Computed values

In2PAs (P-4m2) was studied in HSE06, where its calculated band gap equals 0.64 eV.
NbW5 (Cmmm) was studied in PBEsol with spin–orbit coupling, where its plasma energy (a) equals 6.8 eV, its plasma energy (b) equals 6.6 eV and its plasma energy (c) equals 6.7 eV.
Ca3ScHf2As6 (C2/m) was studied in r2SCAN, where its plasma frequency equals 2.73 eV, its rms Fermi velocity equals 5.63 ×10⁵ m/s, its resistivity times mean free path equals 38.9 ×10⁻¹⁶ Ω m², its lowest plasma frequency equals 2.11 eV, its highest plasma frequency equals 3.00 eV and its resistivity times mean free path along best axis equals 31.9 ×10⁻¹⁶ Ω m².
Within r2SCAN, Pb2Si5C (Cmm2) is found to have a density of 5.471 g/cm³, a mean distance to the nearest neighbour of 2.211 Å, a lattice constant a of 7.243 Å, a lattice constant b of 7.956 Å, a lattice constant c of 5.971 Å and a mean distance from the Pb site to its 4 nearest neighbours of 2.624 Å.